[HSE06+D3(BJ)] hexagonal ordered W0.25Mo0.75Se2 in P-6m2, #187: volume of the unit cell = 226.2 Å³, number of atoms in the cell = 12
[vdW-DF3-opt2] monoclinic PtCuSc3 in P2/m, #10: cell volume V = 197.0 Å³, number of atoms in the cell = 10
[MACE-MPA-0 (machine-learned potential)] cubic PbCNi3 in Pm-3m, #221: unit cell volume (Z = 1) = 61.42 Å³
[DFT (r2SCAN)] usovite (Al2MgCaBa2F14): volume of the conventional unit cell (Z = 4) = 1028 Å³
[vdW-DF3-opt1] tetragonal BiGa2Sr in P4/mmm, #123: unit cell volume = 102.6 Å³, number of atoms in the cell = 4, volume per atom = 25.64 Å³
[r2SCAN+rVV10] tetragonal CrCsCl2F in I4/mcm, #140: conventional cell volume (Z = 4) = 473.4 Å³
[r2SCANh] triclinic CuFeC2O6 in P-1, #2: unit cell volume = 94.90 Å³, number of formula units Z = 1, volume per atom = 9.490 Å³
[PET-MAD-S 1.6 (machine-learned potential)] tetragonal WTi2B2 in P4/mbm, #127: unit cell volume (10 atoms) = 115.4 Å³
[WC] hexagonal niobium monoselenide in P-6m2, #187: conventional cell volume = 35.75 Å³, number of atoms in the cell = 2
[DFT (LDA)] RbBiSTe in R3m: cell volume (hexagonal axes) = 380.9 Å³, number of atoms in the cell = 12
[SevenNet-0 (machine-learned potential)] trigonal Sc3YC2S2 in P3m1, #156: unit cell volume (Z = 1) = 130.2 Å³
[vdW-DF2] 3R-niobium disulfide in R3m, #160: unit-cell volume (hexagonal axes, Z = 3) = 194.7 Å³
[MS-B86bl] In3P2 in R-3m: unit cell volume (hexagonal axes, 15 atoms) = 339.1 Å³
[DFT (r2SCAN)] tetragonal BeMoZr4Si2 in I4/mcm, #140: cell volume V (Z = 4) = 562.6 Å³, volume per atom = 17.58 Å³
[r2SCAN+SOC] hexagonal AlTaIn2B8 in P6/mmm, #191: volume of the unit cell (12 atoms) = 136.1 Å³, volume per atom = 11.34 Å³
[DFT (PBEsol)] HfSi3O8 in Immm: cell volume V (24 atoms) = 219.8 Å³, volume per atom = 9.156 Å³